Simulation summary

DFT-HSE06 predicts that NaLiSbCl6 (P-31c, #163) has a theoretical electronic band gap of 0.80 eV.
DFT-HSE06 predicts that KY(CN2)2 (Pbcn, #60) has a theoretical electronic band gap of 5.11 eV.
DFT-HSE06 gives Nb4MoGa (P4/mcc, #124) (constrained to the Hf4MoGa lattice) a theoretical electronic band gap of 0.00 eV.
TPSS gives TiAl2Si (I-4m2) (on the lattice of ZrAl2Si) a theoretical electronic band gap of 0.00 eV.
DFT-HSE06 predicts that BaBiO(AsO4) (P-1, #2) has a theoretical electronic band gap of 4.75 eV.
DFT-HSE06 predicts that Bi2RhS4 (C2/m) has a theoretical electronic band gap of 0.19 eV.
DFT-HSE06 gives orthorhombic La2CoO4 a theoretical electronic band gap of 3.07 eV.
DFT-r2SCAN predicts that CaMg5As4 (P-3m1) has a theoretical electronic band gap of 1.51 eV.
DFT-HSE06 predicts that NiCl2·6H2O (C2/m, #12) has a theoretical electronic band gap of 5.41 eV.
DFT-HSE06 gives Na5Pr4Ge4O16F (I-4, #82) (remark: 4f levels left out) a theoretical electronic band gap of 5.57 eV.
DFT-r2SCAN predicts that Rb2Sr2NpO6 (C2/m) has a theoretical electronic band gap of 2.25 eV.
DFT-HSE06 predicts that PdAu2F6 (P-1, #2) has a theoretical electronic band gap of 1.87 eV.